At the r2SCAN meta-GGA level, Sc<sub>4</sub>TiAs<sub>5</sub> [I4/m] shows a distance to the convex hull of 29 meV per atom, a crystal binding energy relative to isolated atoms of 4.97 eV/atom, a density of states at the Fermi level of 0.28 per eV per atom, a bare Sommerfeld coefficient of 6.7 mJ/(mol K²) and a mass density of 5.06 g cm⁻³.